Fe2Al5 in #194 | r2SCAN meta-GGA (remark: has imaginary modes; may be too low, without LO-TO splitting) | upper limit of the phonon spectrum: 441 cm⁻¹
CaSeO4 in #64 | r2SCAN meta-GGA | upper limit of the phonon spectrum: 956 cm⁻¹ | highest zone-centre LO frequency: 956 cm⁻¹ | phonon band center: 389 cm⁻¹ | Debye temperature θD from the average phonon frequency: 746 K | largest phonon band gap: 351 cm⁻¹ | zero-point vibrational energy (ZPVE): 72.3 meV/atom
Ag2VSe4 in #111 | r2SCAN+rVV10 | upper limit of the phonon spectrum: 371 cm⁻¹
FeSn2(BO3)2 in #12 | r2SCAN+U+rVV10 | upper limit of the phonon spectrum: 1387 cm⁻¹ | highest zone-centre LO frequency: 1386 cm⁻¹ | phonon band center: 458 cm⁻¹ | Debye temperature θD from the average phonon frequency: 879 K | largest phonon band gap: 226 cm⁻¹ | zero-point vibrational energy (ZPVE): 85.3 meV/atom
ErTi2Ga4 in #139 | r2SCAN meta-GGA | upper limit of the phonon spectrum: 288 cm⁻¹ | phonon band center: 161 cm⁻¹ | Debye temperature θD from the average phonon frequency: 310 K | largest phonon band gap: 0 cm⁻¹ | zero-point vibrational energy (ZPVE): 30.0 meV/atom | gravimetric heat capacity at constant volume (298 K): 0.304 J/(g K)
CsSmSiS4 in #19 | r2SCAN+rVV10 | upper limit of the phonon spectrum: 587 cm⁻¹ | highest zone-centre LO frequency: 587 cm⁻¹ | phonon band center: 219 cm⁻¹ | Debye temperature θD from the average phonon frequency: 420 K | largest phonon band gap: 95 cm⁻¹ | zero-point vibrational energy (ZPVE): 40.7 meV/atom